## Ba₃BiAs₄ (Immm, #71)
r²SCAN+rVV10 results
energy above hull (E_hull): 44 meV/atom
cohesive energy per atom: 3.70 eV/atom
DOS at EF: 0.36 per eV per atom
bare Sommerfeld coefficient: 6.72 mJ/(mol K²)
ρ: 5.74 g cm⁻³
spin-orbit-corrected formation energy per atom: -1.008 eV/atom

## Mn₅Ru₃ (Pmmm, #47)
r2SCAN results
energy above hull (E_hull): 20 meV/atom
cohesive energy per atom: 4.50 eV/atom
DOS at EF: 0.61 per eV per atom
bare Sommerfeld coefficient: 11.52 mJ/(mol K²)
ρ: 8.79 g cm⁻³

## HfZr₂C₃ (C2/m, #12)
r2SCAN results
energy above hull (E_hull): 3 meV/atom
cohesive energy per atom: 7.79 eV/atom
DOS at EF: 0.13 per eV per atom
bare Sommerfeld coefficient: 1.80 mJ/(mol K²)
ρ: 8.53 g cm⁻³
spin-orbit-corrected formation energy per atom: -1.028 eV/atom

## NbPdPt2 (Pmmn)
r2SCAN results
energy above hull (E_hull): 0.0 meV/atom
cohesive energy per atom: 6.16 eV/atom
DOS at EF: 0.45 per eV per atom
bare Sommerfeld coefficient: 4.24 mJ/(mol K²)
ρ: 15.79 g cm⁻³
spin-orbit-corrected formation energy per atom: -0.668 eV/atom

## Ca6Ag5Ge (Cmmm)
r2SCAN results
energy above hull (E_hull): 42 meV/atom
cohesive energy per atom: 2.92 eV/atom
DOS at EF: 0.53 per eV per atom
bare Sommerfeld coefficient: 15.0 mJ/(mol K²)
ρ: 4.77 g cm⁻³

## distrontium germanide (Sr2Ge) (P6₃/mmc, #194)
r2SCAN results
energy above hull (E_hull): 84 meV/atom
cohesive energy per atom: 3.06 eV/atom
DOS at EF: 0.04 per eV per atom
bare Sommerfeld coefficient: 0.30 mJ/(mol K²)
ρ: 4.27 g cm⁻³

## Y7RuS5 (Cmc21)
r2SCAN results
energy above hull (E_hull): 4 meV/atom
cohesive energy per atom: 5.66 eV/atom
DOS at EF: 0.43 per eV per atom
bare Sommerfeld coefficient: 13.1 mJ/(mol K²)
ρ: 5.01 g cm⁻³

## Sr₃Ir₂Ga₉ (Immm, #71)
r2SCAN results
energy above hull (E_hull): 91 meV/atom
cohesive energy per atom: 3.73 eV/atom
DOS at EF: 0.30 per eV per atom
bare Sommerfeld coefficient: 9.9 mJ/(mol K²)
ρ: 7.40 g cm⁻³
spin-orbit-corrected formation energy per atom: -0.498 eV/atom